Simulation summary

compound & space group & method & result \\
\hline
Rb2AsBr5 & I4mm, No. 107 & r²SCAN+rVV10 & electron density of states mass 1.7 m_e; effective density of conduction states at 300 K 5.7e+19 per cm³; distance to the next conduction band 0.86 eV; hole mass 2.1 m_e; hole density of states mass 5.5 m_e; effective density of valence states at 300 K 3.2e+20 per cm³ \\
C7H11N3O2S & P-1, No. 2 & r²SCAN+rVV10 & electron density of states mass 5.5 m_e; effective density of conduction states at 300 K 3.2e+20 per cm³; distance to the next conduction band 0.25 eV; hole mass 4.3 m_e; hole density of states mass 9.5 m_e; effective density of valence states at 300 K 7.3e+20 per cm³ \\
InScSe2 & R-3m, No. 166 & r²SCAN+rVV10 & electron density of states mass 2.6 m_e; effective density of conduction states at 300 K 1e+20 per cm³; distance to the next conduction band 0.03 eV; hole mass 0.21 m_e; hole density of states mass 0.26 m_e; effective density of valence states at 300 K 3.3e+18 per cm³ \\
Al2SrGeO6 & C2/c, No. 15 & r2SCAN & electron density of states mass 0.45 m_e; effective density of conduction states at 300 K 7.5e+18 per cm³; distance to the next conduction band 2.42 eV; hole mass 2.4 m_e; hole density of states mass 2.3 m_e; effective density of valence states at 300 K 8.8e+19 per cm³ \\
CoFe3P4O16 & Pm, No. 6 & r²SCAN+U & electron density of states mass 7.3 m_e; effective density of conduction states at 300 K 5e+20 per cm³; distance to the next conduction band of its spin 0.11 eV; distance to the conduction bottom of the other spin 1.22 eV; hole mass 6.6 m_e; hole density of states mass 5.6 m_e \\
Ta2CaLi2O7 & I4/mmm, No. 139 & r2SCAN & electron density of states mass 1.2 m_e; effective density of conduction states at 300 K 3.3e+19 per cm³; distance to the next conduction band 0.12 eV; hole mass 2.9 m_e; hole density of states mass 4.3 m_e; effective density of valence states at 300 K 2.2e+20 per cm³ \\
Na2TiSb2Se6 & C2/m & r²SCAN+rVV10 & electron density of states mass 7.6 m_e; effective density of conduction states at 300 K 5.3e+20 per cm³; distance to the next conduction band 0.00 eV; hole mass 0.20 m_e; hole density of states mass 0.64 m_e; effective density of valence states at 300 K 1.3e+19 per cm³ \\
TlBaPSe4 & P21/m & r²SCAN+rVV10 & electron density of states mass 0.62 m_e; effective density of conduction states at 300 K 1.2e+19 per cm³; distance to the next conduction band 0.79 eV; hole mass 0.82 m_e; hole density of states mass 2.3 m_e; effective density of valence states at 300 K 8.9e+19 per cm³ \\
KPbCeCl6 & P-31c & r²SCAN+U & electron density of states mass 39 m_e; effective density of conduction states at 300 K 6e+21 per cm³; distance to the next conduction band of its spin 0.00 eV; distance to the conduction bottom of the other spin 0.81 eV; hole density of states mass 25 m_e; effective density of valence states at 300 K 3.1e+21 per cm³ \\
huntite-type CeSc3B4O12 & - & r²SCAN+U & electron density of states mass 27 m_e; effective density of conduction states at 300 K 3.5e+21 per cm³; distance to the next conduction band of its spin 0.02 eV; distance to the conduction bottom of the other spin 0.82 eV; hole density of states mass 23 m_e; effective density of valence states at 300 K 2.8e+21 per cm³ \\
SrB2TeO6 & R-3, No. 148 & r2SCAN & electron density of states mass 2.2 m_e; effective density of conduction states at 300 K 8.4e+19 per cm³; distance to the next conduction band 0.94 eV; hole mass 4.1 m_e; hole density of states mass 9.4 m_e; effective density of valence states at 300 K 7.3e+20 per cm³ \\
NaNiGaF6 & P42nm & r²SCAN+U & electron density of states mass 21 m_e; effective density of conduction states at 300 K 2.5e+21 per cm³; distance to the next conduction band of its spin 0.00 eV; hole density of states mass 27 m_e; effective density of valence states at 300 K 3.6e+21 per cm³; distance to the next valence band of its spin 0.00 eV \\
CsCmSe2 & R-3m & r²SCAN+rVV10 & electron density of states mass 0.87 m_e; effective density of conduction states at 300 K 2e+19 per cm³; distance to the next conduction band of its spin 0.32 eV; hole mass 0.84 m_e; hole density of states mass 1.4 m_e; effective density of valence states at 300 K 4e+19 per cm³ \\
CuVS2 & R3m & r2SCAN & electron density of states mass 4.9 m_e; effective density of conduction states at 300 K 2.7e+20 per cm³; distance to the next conduction band of its spin 0.28 eV; hole mass 3.2 m_e; hole density of states mass 4.9 m_e; effective density of valence states at 300 K 2.8e+20 per cm³ \\
MgN2H6I2 & C2/m, No. 12 & r²SCAN+rVV10 & electron density of states mass 0.31 m_e; effective density of conduction states at 300 K 4.4e+18 per cm³; distance to the next conduction band 0.65 eV; hole mass 1.2 m_e; hole density of states mass 1.9 m_e; effective density of valence states at 300 K 6.5e+19 per cm³ \\
Au2BaTe2 & I4_1/amd, No. 141 & r²SCAN+rVV10 & electron density of states mass 0.63 m_e; effective density of conduction states at 300 K 1.2e+19 per cm³; distance to the next conduction band 0.00 eV; hole mass 0.52 m_e; hole density of states mass 0.88 m_e; effective density of valence states at 300 K 2.1e+19 per cm³ \\